NaCuNiF6 [P-31c]
functional: r2SCAN+U
E above hull: 0.0 meV atom⁻¹
mass density: 3.91 g/cm^3

Nowotny phase Nb5Si3N
functional: r²SCAN
ε1 at 633 nm: -1.4
imaginary permittivity ε″ at 633 nm: 21